Simulation summary

r²SCAN run on Sc3S4 [Cmmm] finished: r.m.s. velocity on the Fermi surface = 6.40 10⁵ m/s, plasma frequency ωp along a = 3.27 eV, plasma frequency for light polarized along b = 3.84 eV, Drude plasma frequency for E ∥ c = 3.95 eV
r²SCAN run on Pd4Cu5Al [P-1] finished: r.m.s. velocity on the Fermi surface = 8.20 10⁵ m/s, plasma frequency ωp along a = 6.31 eV, plasma frequency for light polarized along b = 6.10 eV, Drude plasma frequency for E ∥ c = 5.44 eV
r²SCAN run on TaMoN [P4/nmm] finished: r.m.s. velocity on the Fermi surface = 7.88 10⁵ m/s, plasma frequency ωp along a = 6.62 eV, plasma frequency for light polarized along b = 6.62 eV, Drude plasma frequency for E ∥ c = 2.05 eV
r²SCAN run on beta-Nb2N [P-31m] finished: r.m.s. velocity on the Fermi surface = 4.56 10⁵ m/s, plasma frequency ωp along a = 3.55 eV, plasma frequency for light polarized along b = 3.55 eV, Drude plasma frequency for E ∥ c = 4.48 eV
r²SCAN run on KBaBiHgO6 [F-43m] finished: r.m.s. velocity on the Fermi surface = 4.26 10⁵ m/s, plasma frequency ωp along a = 3.05 eV, plasma frequency for light polarized along b = 3.05 eV, Drude plasma frequency for E ∥ c = 3.05 eV
r²SCAN run on Nb2W3Mo2 [I4/mmm] finished: r.m.s. velocity on the Fermi surface = 8.03 10⁵ m/s, plasma frequency ωp along a = 7.16 eV, plasma frequency for light polarized along b = 7.16 eV, Drude plasma frequency for E ∥ c = 6.04 eV
r²SCAN run on SrIr2Al5 [Immm] finished: r.m.s. velocity on the Fermi surface = 6.20 10⁵ m/s, plasma frequency ωp along a = 5.61 eV, plasma frequency for light polarized along b = 4.05 eV, Drude plasma frequency for E ∥ c = 4.17 eV
r²SCAN run on B2 ScIr finished: r.m.s. velocity on the Fermi surface = 6.92 10⁵ m/s, plasma frequency ωp along a = 3.62 eV, plasma frequency for light polarized along b = 3.62 eV, Drude plasma frequency for E ∥ c = 3.62 eV